PBE run on Ho2VMn5B2 (P4/mbm) finished: cell volume V (20 atoms) = 265.0 Å³